* lithium niobite (P63/mmc), under uniaxial strain of -1.2% in the [11-20] direction: TASK mean electron effective mass 1.33 electron masses
* carbon diselenide (R-3m): rVV10 mean electron effective mass 1.28 electron masses
* orthorhombic perovskite barium metatitanate: MS2 (remark: doubtful) mean electron effective mass 0.63 electron masses [experimental value: BaTiO3 (phase not stated): electron mass = 10 m_e (smallest effective mass, slightly oxygen-deficient)]
* Cs2RbHg2F7 (I4/mmm): r2SCAN meta-GGA mean electron effective mass 0.54 electron masses